{"formula": "PtCuBiSe3", "sg": "No. 19", "xc": "r2SCAN", "mean Bader charge (Bi) [e]": 1.05, "mean Bader charge (Cu) [e]": 0.42, "mean Bader charge (Pt) [e]": -0.09, "mean Bader charge (Se) [e]": -0.46}
{"formula": "Ga2CuPdLa", "sg": "No. 119", "xc": "r2SCAN", "mean Bader charge (La) [e]": 1.58, "mean Bader charge (Pd) [e]": -0.89, "mean Bader charge (Cu) [e]": -0.38, "mean Bader charge (Ga) [e]": -0.15}
{"formula": "Zn3NiLa2Ge4", "sg": "No. 115", "xc": "r2SCAN", "mean Bader charge (La) [e]": 1.51, "mean Bader charge (Ni) [e]": -0.36, "mean Bader charge (Zn) [e]": 0.01, "mean Bader charge (Ge) [e]": -0.67}
{"formula": "Y2C", "sg": "No. 164", "xc": "r2SCAN+rVV10", "mean Bader charge (Y) [e]": 1.24, "mean Bader charge (C) [e]": -2.38}
{"formula": "La5NiGa2", "sg": "Pbam", "xc": "r2SCAN", "mean Bader charge (La) [e]": 1.02, "mean Bader charge (Ni) [e]": -1.70, "mean Bader charge (Ga) [e]": -1.71}
{"formula": "RbI3", "sg": "Pnma", "xc": "r2SCAN+rVV10", "mean Bader charge (Rb) [e]": 0.84, "mean Bader charge (I) [e]": -0.28}
{"formula": "Zn3Rh4Zr2", "sg": "No. 12", "xc": "r2SCAN", "mean Bader charge (Zr) [e]": 1.67, "mean Bader charge (Rh) [e]": -0.94, "mean Bader charge (Zn) [e]": 0.14}
{"formula": "NpMgTlCl6", "sg": "No. 163", "xc": "r2SCAN+U", "mean Bader charge (Tl) [e]": 0.81, "mean Bader charge (Mg) [e]": 1.74, "mean Bader charge (Np) [e]": 2.12, "mean Bader charge (Cl) [e]": -0.78}
{"formula": "YIrAs", "sg": "P-62m", "xc": "r2SCAN", "mean Bader charge (Y) [e]": 1.68, "mean Bader charge (Ir) [e]": -0.87, "mean Bader charge (As) [e]": -0.80}
{"formula": "Sr2LaNbO6", "sg": "P21/c", "xc": "r2SCAN", "mean Bader charge (Sr) [e]": 1.61, "mean Bader charge (La) [e]": 2.10, "mean Bader charge (Nb) [e]": 2.87, "mean Bader charge (O) [e]": -1.37}
{"formula": "TaEuK5P4", "sg": "No. 9", "xc": "r2SCAN+rVV10", "mean Bader charge (K) [e]": 0.75, "mean Bader charge (Eu) [e]": 1.38, "mean Bader charge (Ta) [e]": 1.53, "mean Bader charge (P) [e]": -1.66}
{"formula": "Na2YMoO8P", "sg": "No. 73", "xc": "r2SCAN", "mean Bader charge (Na) [e]": 0.91, "mean Bader charge (Y) [e]": 2.32, "mean Bader charge (Mo) [e]": 2.71, "mean Bader charge (P) [e]": 3.88, "mean Bader charge (O) [e]": -1.34}
{"formula": "CeScSi3", "sg": "Cmcm", "xc": "r2SCAN", "mean Bader charge (Ce) [e]": 1.34, "mean Bader charge (Sc) [e]": 1.48, "mean Bader charge (Si) [e]": -0.94}
{"formula": "Cu2Pd10La", "sg": "No. 69", "xc": "r2SCAN", "mean Bader charge (La) [e]": 1.71, "mean Bader charge (Pd) [e]": -0.20, "mean Bader charge (Cu) [e]": 0.16}
{"formula": "DyAuGe", "sg": "P63mc", "xc": "r2SCAN", "mean Bader charge (Dy) [e]": 1.68, "mean Bader charge (Au) [e]": -1.18, "mean Bader charge (Ge) [e]": -0.49}
{"formula": "CsRbK4Bi2", "sg": "P-6m2", "xc": "r2SCAN+rVV10", "mean Bader charge (Cs) [e]": 0.58, "mean Bader charge (Rb) [e]": 0.66, "mean Bader charge (K) [e]": 0.70, "mean Bader charge (Bi) [e]": -2.02}
{"formula": "NdBa2SbO6", "sg": "No. 225", "xc": "r2SCAN", "mean Bader charge (Ba) [e]": 1.59, "mean Bader charge (Nd) [e]": 2.17, "mean Bader charge (Sb) [e]": 3.05, "mean Bader charge (O) [e]": -1.40}
{"formula": "AuCuCs4P2", "sg": "No. 12", "xc": "r2SCAN+rVV10", "mean Bader charge (Cs) [e]": 0.70, "mean Bader charge (Cu) [e]": -0.04, "mean Bader charge (Au) [e]": -0.55, "mean Bader charge (P) [e]": -1.11}
{"formula": "CaIn2Ga2", "sg": "I4/mmm", "xc": "r2SCAN", "mean Bader charge (Ca) [e]": 1.42, "mean Bader charge (In) [e]": -0.16, "mean Bader charge (Ga) [e]": -0.55}
{"formula": "CuBa2AsP", "sg": "No. 59", "xc": "r2SCAN+rVV10", "mean Bader charge (Ba) [e]": 1.31, "mean Bader charge (Cu) [e]": 0.00, "mean Bader charge (As) [e]": -1.30, "mean Bader charge (P) [e]": -1.33}
{"formula": "InIr4Se8", "sg": "F-43m", "xc": "r2SCAN", "mean Bader charge (In) [e]": 1.02, "mean Bader charge (Ir) [e]": 0.27, "mean Bader charge (Se) [e]": -0.26}
{"formula": "SnMgAc2S6", "sg": "No. 14", "xc": "r2SCAN", "mean Bader charge (Mg) [e]": 1.70, "mean Bader charge (Ac) [e]": 2.13, "mean Bader charge (Sn) [e]": 1.72, "mean Bader charge (S) [e]": -1.28}
{"formula": "Zn4Ca3Ge4", "sg": "No. 71", "xc": "r2SCAN", "mean Bader charge (Ca) [e]": 1.41, "mean Bader charge (Zn) [e]": -0.07, "mean Bader charge (Ge) [e]": -0.99}
{"formula": "Au5Mg4Ge", "sg": "No. 123", "xc": "r2SCAN", "mean Bader charge (Mg) [e]": 1.62, "mean Bader charge (Au) [e]": -1.36, "mean Bader charge (Ge) [e]": 0.28}